DFT results

With r2SCAN, we obtain for KBiOCl2 in Cmcm, orthorhombic a volume of the unit cell of 826.2 Å³ and a number of formula units Z of 4.
With r2SCAN+rVV10, we obtain for Li2BaGeTe4 in I-42m a cell volume V of 507.0 Å³ and a number of formula units Z of 2.